Simulation summary

O12 P4 Rb1 Sm1 in C2/c, no. 15 was studied in r2SCAN (remark: 4f levels left out), where its calculated least direct gap slope with log volume equals -4.65 eV and its hydrostatic bulk modulus equals 34.1 GPa.
Fe2(SeO4)3 in R-3 was studied in r2SCAN+U, where its calculated least direct gap slope with log volume equals -1.35 eV, its log moment slope with log volume equals -0.02 and its hydrostatic bulk modulus equals 46.7 GPa.